DFT results

Compound; Symmetry; Theory; CV,m at 50 K [J/(mol K)]; CV,m at 100 K [J/(mol K)]; CV,m at 200 K [J/(mol K)]; CV,m at 298 K [J/(mol K)]; CV,m at 600 K [J/(mol K)]; CV,m at 1000 K [J/(mol K)]
MnIn2O4; Fd-3m; r²SCAN+U; 21.7; 58.1; 114.1; 140.7; 164.5; 170.8
tetragonal KNaEuNbO5; P4/nmm; r2SCAN; 37.8; 90.9; 152.1; 181.8; 211.5; 219.6